[r2SCAN] Co2FeScC [P4/mmm, tetragonal]: energy above hull = 224 meV/atom, cohesive energy = 5.27 eV/atom, states at Fermi level = 0.37 per eV per atom, unenhanced Sommerfeld coefficient = 4.40 mJ/(mol K²), density = 6.80 g/cm³
[r2SCAN] ZnCu2La8 [C2/m, monoclinic]: energy above hull = 10 meV/atom, cohesive energy = 3.82 eV/atom, states at Fermi level = 0.95 per eV per atom, unenhanced Sommerfeld coefficient = 24.5 mJ/(mol K²), density = 6.52 g/cm³
[r2SCAN] NiSrSiN [P4/nmm, tetragonal]: energy above hull = 42 meV/atom, cohesive energy = 4.88 eV/atom, states at Fermi level = 0.34 per eV per atom, unenhanced Sommerfeld coefficient = 3.20 mJ/(mol K²), density = 5.05 g/cm³
[r2SCAN] Co3La [R-3m, rhombohedral]: energy above hull = 0.0 meV/atom, cohesive energy = 4.56 eV/atom, states at Fermi level = 0.81 per eV per atom, unenhanced Sommerfeld coefficient = 7.60 mJ/(mol K²), density = 7.24 g/cm³
[r2SCAN] CaNi5Zn7 [Imm2]: energy above hull = 31 meV/atom, cohesive energy = 2.99 eV/atom, states at Fermi level = 0.38 per eV per atom, unenhanced Sommerfeld coefficient = 11.8 mJ/(mol K²), density = 7.48 g/cm³
[r2SCAN] Ir3NiHf8 [C222, orthorhombic]: energy above hull = 57 meV/atom, cohesive energy = 7.05 eV/atom, states at Fermi level = 0.93 per eV per atom, unenhanced Sommerfeld coefficient = 26.4 mJ/(mol K²), density = 14.75 g/cm³, formation energy with spin-orbit coupling = -0.647 eV/atom
[r2SCAN] Au3Pd4Ge [I4/mmm, tetragonal]: energy above hull = 70 meV/atom, cohesive energy = 4.02 eV/atom, states at Fermi level = 0.41 per eV per atom, unenhanced Sommerfeld coefficient = 7.84 mJ/(mol K²), density = 14.23 g/cm³, formation energy with spin-orbit coupling = -0.201 eV/atom
[r2SCAN] GaRhRuZr [F-43m, cubic]: energy above hull = 0.0 meV/atom, cohesive energy = 5.90 eV/atom, states at Fermi level = 0.07 per eV per atom, unenhanced Sommerfeld coefficient = 0.64 mJ/(mol K²), density = 9.86 g/cm³
[r2SCAN+rVV10] ThCe3K4Se8 [R-3m, rhombohedral]: energy above hull = 16 meV/atom, cohesive energy = 4.76 eV/atom, states at Fermi level = 0.69 per eV per atom, unenhanced Sommerfeld coefficient = 26.1 mJ/(mol K²), density = 4.84 g/cm³, formation energy with spin-orbit coupling = -1.962 eV/atom
[r2SCAN] SnMg4Sr2Ge3 [P-4m2, tetragonal]: energy above hull = 44 meV/atom, cohesive energy = 3.02 eV/atom, states at Fermi level = 0.18 per eV per atom, unenhanced Sommerfeld coefficient = 4.2 mJ/(mol K²), density = 4.14 g/cm³, formation energy with spin-orbit coupling = -0.485 eV/atom
[r2SCAN] Fe3RhIr2 [Cmmm]: energy above hull = 4 meV/atom, cohesive energy = 5.82 eV/atom, states at Fermi level = 0.27 per eV per atom, unenhanced Sommerfeld coefficient = 3.78 mJ/(mol K²), density = 13.61 g/cm³, formation energy with spin-orbit coupling = -0.200 eV/atom
[r2SCAN+rVV10] Zr4SiTe5 [C2/m, monoclinic]: energy above hull = 50 meV/atom, cohesive energy = 5.14 eV/atom, states at Fermi level = 0.42 per eV per atom, unenhanced Sommerfeld coefficient = 10.0 mJ/(mol K²), density = 6.31 g/cm³, formation energy with spin-orbit coupling = -1.007 eV/atom
[r2SCAN] WCo2Ir [Ama2]: energy above hull = 85 meV/atom, cohesive energy = 6.20 eV/atom, states at Fermi level = 0.61 per eV per atom, unenhanced Sommerfeld coefficient = 5.76 mJ/(mol K²), density = 16.15 g/cm³, formation energy with spin-orbit coupling = -0.064 eV/atom
[r2SCAN] BiZr [P213, cubic]: energy above hull = 10 meV/atom, cohesive energy = 4.45 eV/atom, states at Fermi level = 0.46 per eV per atom, unenhanced Sommerfeld coefficient = 2.18 mJ/(mol K²), density = 10.15 g/cm³, formation energy with spin-orbit coupling = -0.428 eV/atom
[r2SCAN+rVV10] BiIn2P [I-42d, tetragonal]: energy above hull = 37 meV/atom, cohesive energy = 3.01 eV/atom, states at Fermi level = 0.002 per eV per atom, unenhanced Sommerfeld coefficient = 0.020 mJ/(mol K²), density = 6.29 g/cm³, formation energy with spin-orbit coupling = -0.148 eV/atom
[r2SCAN] OsRbSbO6 [Imma, orthorhombic]: energy above hull = 23 meV/atom, cohesive energy = 4.63 eV/atom, states at Fermi level = 0.09 per eV per atom, unenhanced Sommerfeld coefficient = 1.89 mJ/(mol K²), density = 6.19 g/cm³, formation energy with spin-orbit coupling = -1.464 eV/atom
[r2SCAN] Au9Pd4Sc11 [Cmmm, orthorhombic]: energy above hull = 23 meV/atom, cohesive energy = 4.67 eV/atom, states at Fermi level = 0.61 per eV per atom, unenhanced Sommerfeld coefficient = 34.8 mJ/(mol K²), density = 9.92 g/cm³, formation energy with spin-orbit coupling = -0.879 eV/atom
[r2SCAN+rVV10] Cu2BaSb3 [I4/mmm, tetragonal]: energy above hull = 78 meV/atom, cohesive energy = 3.53 eV/atom, states at Fermi level = 0.24 per eV per atom, unenhanced Sommerfeld coefficient = 3.36 mJ/(mol K²), density = 7.08 g/cm³, formation energy with spin-orbit coupling = -0.385 eV/atom
[r2SCAN] RuNiMg4La2 [Amm2, orthorhombic]: energy above hull = 28 meV/atom, cohesive energy = 3.39 eV/atom, states at Fermi level = 0.63 per eV per atom, unenhanced Sommerfeld coefficient = 11.92 mJ/(mol K²), density = 4.89 g/cm³
[r2SCAN] MgZr3N [C2/m]: energy above hull = 64 meV/atom, cohesive energy = 5.49 eV/atom, states at Fermi level = 0.57 per eV per atom, unenhanced Sommerfeld coefficient = 6.75 mJ/(mol K²), density = 5.55 g/cm³
[r2SCAN] Pt2Ca3P3 [Cmcm, orthorhombic]: energy above hull = 49 meV/atom, cohesive energy = 4.71 eV/atom, states at Fermi level = 0.25 per eV per atom, unenhanced Sommerfeld coefficient = 4.80 mJ/(mol K²), density = 6.18 g/cm³, formation energy with spin-orbit coupling = -1.224 eV/atom
[r2SCAN] Nb3CrSe6 [P6322, hexagonal]: energy above hull = 0.0 meV/atom, cohesive energy = 4.82 eV/atom, states at Fermi level = 0.23 per eV per atom, unenhanced Sommerfeld coefficient = 5.3 mJ/(mol K²), density = 6.58 g/cm³
[r2SCAN] SnVLa [P4/nmm, tetragonal]: energy above hull = 121 meV/atom, cohesive energy = 4.45 eV/atom, states at Fermi level = 0.25 per eV per atom, unenhanced Sommerfeld coefficient = 1.80 mJ/(mol K²), density = 6.24 g/cm³, formation energy with spin-orbit coupling = -0.494 eV/atom
[r2SCAN] CuAl6Si2 [P-62m]: energy above hull = 124 meV/atom, cohesive energy = 3.81 eV/atom, states at Fermi level = 0.34 per eV per atom, unenhanced Sommerfeld coefficient = 7.11 mJ/(mol K²), density = 3.35 g/cm³
[r2SCAN] Ga2Ni6Sc3 [Im-3m, cubic]: energy above hull = 0.0 meV/atom, cohesive energy = 4.73 eV/atom, states at Fermi level = 0.57 per eV per atom, unenhanced Sommerfeld coefficient = 14.7 mJ/(mol K²), density = 6.68 g/cm³
[r2SCAN] Pt5TaTi4 [P4/mmm, tetragonal]: energy above hull = 14 meV/atom, cohesive energy = 6.44 eV/atom, states at Fermi level = 0.56 per eV per atom, unenhanced Sommerfeld coefficient = 13.2 mJ/(mol K²), density = 14.42 g/cm³, formation energy with spin-orbit coupling = -0.922 eV/atom
[r2SCAN+rVV10] Cu2SiTe4 [P-42m]: energy above hull = 62 meV/atom, cohesive energy = 3.34 eV/atom, states at Fermi level = 0.65 per eV per atom, unenhanced Sommerfeld coefficient = 10.71 mJ/(mol K²), density = 5.84 g/cm³, formation energy with spin-orbit coupling = -0.043 eV/atom
[r2SCAN] Nb12WAl3 [Pmmm]: energy above hull = 12 meV/atom, cohesive energy = 6.19 eV/atom, states at Fermi level = 0.95 per eV per atom, unenhanced Sommerfeld coefficient = 36.0 mJ/(mol K²), density = 8.19 g/cm³, formation energy with spin-orbit coupling = -0.191 eV/atom
[r2SCAN] VTi5C6 [C2/m, monoclinic]: energy above hull = 6 meV/atom, cohesive energy = 7.06 eV/atom, states at Fermi level = 0.22 per eV per atom, unenhanced Sommerfeld coefficient = 6.4 mJ/(mol K²), density = 5.07 g/cm³
[r2SCAN] MoCoNi3 [Cm]: energy above hull = 66 meV/atom, cohesive energy = 4.84 eV/atom, states at Fermi level = 0.83 per eV per atom, unenhanced Sommerfeld coefficient = 9.75 mJ/(mol K²), density = 9.60 g/cm³
[r2SCAN] Fe2CaSi3 [Cmcm, orthorhombic]: energy above hull = 21 meV/atom, cohesive energy = 4.60 eV/atom, states at Fermi level = 0.24 per eV per atom, unenhanced Sommerfeld coefficient = 3.30 mJ/(mol K²), density = 4.44 g/cm³
[r2SCAN] PtLaBa2 [P4/nmm, tetragonal]: energy above hull = 4 meV/atom, cohesive energy = 4.05 eV/atom, states at Fermi level = 0.55 per eV per atom, unenhanced Sommerfeld coefficient = 5.20 mJ/(mol K²), density = 5.49 g/cm³, formation energy with spin-orbit coupling = -0.608 eV/atom